First-principles data

VTl6Br8 [Fm-3m, cubic] was studied in r²SCAN+U+rVV10, where its average Bader charge of Tl equals 0.68 e, its average Bader charge of V equals 1.37 e and its average Bader charge of Br equals -0.68 e. Within r²SCAN+rVV10, CaAgUSe4 [Imma] is found to have an average Bader charge of Ag of 0.42 e, an average Bader charge of Ca of 1.48 e, an average Bader charge of U of 2.01 e and an average Bader charge of Se of -0.98 e.